lanthanum(III) selenide (Pnma, orthorhombic) by r²SCAN+rVV10 -> rms displacement at 298 K (La, a) 0.084 Å, rms displacement at 298 K (La, b) 0.080 Å, rms displacement at 298 K (La, c) 0.094 Å, rms displacement at 298 K (Se, a) 0.089 Å, rms displacement at 298 K (Se, b) 0.093 Å, rms displacement at 298 K (Se, c) 0.094 Å
TlKO (C2/m, monoclinic) by r²SCAN+rVV10 -> rms displacement at 298 K (K, a) 0.134 Å, rms displacement at 298 K (K, b) 0.132 Å, rms displacement at 298 K (K, c) 0.134 Å, rms displacement at 298 K (Tl, a) 0.126 Å, rms displacement at 298 K (Tl, b) 0.116 Å, rms displacement at 298 K (Tl, c) 0.124 Å